Calculated properties

Task: estimate the r²SCAN+rVV10 result for BaAlBi$_2$ (Cmcm, #63).
Answer: E above hull 78 meV atom⁻¹, cohesive energy per atom 3.30 eV/atom, N(E$_F$) 0.31 per eV per atom, γ$_{band}$ 2.92 mJ/(mol K²), density 7.21 g/cc and formation enthalpy with spin-orbit coupling -0.514 eV/atom

Task: estimate the r²SCAN result for Ba$_2$Sn$_2$Ge (C2/m, #12).
Answer: E above hull 114 meV atom⁻¹, cohesive energy per atom 3.52 eV/atom, N(E$_F$) 0.42 per eV per atom, γ$_{band}$ 4.95 mJ/(mol K²), density 5.66 g/cc and formation enthalpy with spin-orbit coupling -0.624 eV/atom

Task: estimate the r²SCAN result for Ca$_3$Au$_5$Ga$_6$ (Pmmn, #59).
Answer: E above hull 6 meV atom⁻¹, cohesive energy per atom 3.50 eV/atom, N(E$_F$) 0.35 per eV per atom, γ$_{band}$ 11.6 mJ/(mol K²), density 9.27 g/cc and formation enthalpy with spin-orbit coupling -0.629 eV/atom

Q: What does r²SCAN give for PtAgZn6 (P-6m2)?
A: The E above hull is 48 meV atom⁻¹, the cohesive energy per atom is 2.38 eV/atom, the N(E$_F$) is 0.27 per eV per atom, the γ$_{band}$ is 5.12 mJ/(mol K²), the density is 10.08 g/cc and the formation enthalpy with spin-orbit coupling is -0.198 eV/atom.

Task: estimate the r²SCAN result for LaAgInGa$_2$ (I-4m2, #119).
Answer: E above hull 0.0 meV atom⁻¹, cohesive energy per atom 3.53 eV/atom, N(E$_F$) 0.25 per eV per atom, γ$_{band}$ 2.95 mJ/(mol K²) and density 7.60 g/cc

Task: estimate the r²SCAN result for Ti$_5$Mo (P-1, #2).
Answer: E above hull 33 meV atom⁻¹, cohesive energy per atom 4.85 eV/atom, N(E$_F$) 1.10 per eV per atom, γ$_{band}$ 15.54 mJ/(mol K²) and density 5.52 g/cc

Q: What does r²SCAN give for Ba$_3$Sr$_6$Pt (R-3m, #166)?
A: The E above hull is 2 meV atom⁻¹, the cohesive energy per atom is 2.50 eV/atom, the N(E$_F$) is 0.71 per eV per atom, the γ$_{band}$ is 16.7 mJ/(mol K²), the density is 3.42 g/cc and the formation enthalpy with spin-orbit coupling is -0.236 eV/atom.

Q: What does r²SCAN give for Gd4CoCd (F-43m)?
A: The E above hull is 0.0 meV atom⁻¹, the cohesive energy per atom is 3.81 eV/atom, the N(E$_F$) is 0.66 per eV per atom, the γ$_{band}$ is 9.30 mJ/(mol K²) and the density is 8.43 g/cc.

Task: estimate the r²SCAN result for Y$_3$Zr$_3$IrTe$_2$ (P-62m, #189).
Answer: E above hull 70 meV atom⁻¹, cohesive energy per atom 5.48 eV/atom, N(E$_F$) 0.79 per eV per atom, γ$_{band}$ 16.65 mJ/(mol K²), density 7.45 g/cc and formation enthalpy with spin-orbit coupling -0.910 eV/atom

Task: estimate the r²SCAN result for YCu$_4$As$_2$ (P4$_2$/mnm, #136).
Answer: E above hull 49 meV atom⁻¹, cohesive energy per atom 4.12 eV/atom, N(E$_F$) 0.27 per eV per atom, γ$_{band}$ 4.41 mJ/(mol K²) and density 7.65 g/cc

Q: What does r²SCAN give for Sr2NiAuIn4 (Amm2)?
A: The E above hull is 52 meV atom⁻¹, the cohesive energy per atom is 3.17 eV/atom, the N(E$_F$) is 0.43 per eV per atom, the γ$_{band}$ is 8.00 mJ/(mol K²), the density is 7.44 g/cc and the formation enthalpy with spin-orbit coupling is -0.525 eV/atom.

Task: estimate the r²SCAN result for La6CoRh2Au (R3).
Answer: E above hull 102 meV atom⁻¹, cohesive energy per atom 4.73 eV/atom, N(E$_F$) 0.86 per eV per atom, γ$_{band}$ 20.4 mJ/(mol K²), density 7.24 g/cc and formation enthalpy with spin-orbit coupling -0.470 eV/atom